Simulation summary

- CsIn<sub>2</sub>PuBr<sub>6</sub> (cesium indium plutonium bromide) (P1): r2SCAN+U magnetization M 0.50 μB per atom
- Co<sub>3</sub>C<sub>2</sub>O<sub>10</sub>Se<sub>2</sub> (C2/m): r2SCAN+U Co-projected ⟨ω<sub>ph</sub>⟩ 200 1/cm, C-projected ⟨ω<sub>ph</sub>⟩ 957 1/cm, Se-projected ⟨ω<sub>ph</sub>⟩ 257 1/cm, O-projected ⟨ω<sub>ph</sub>⟩ 474 1/cm